{"formula": "amorphous SiO2/HfO2 with an oxide layer of 50% Ba and 50% V", "xc": "r2SCAN meta-GGA", "remark": "a learned potential made the glass", "added thickness [Å]": 3.33, "formation energy E_f per cation (crystalline oxide reference) [eV]": -1.25}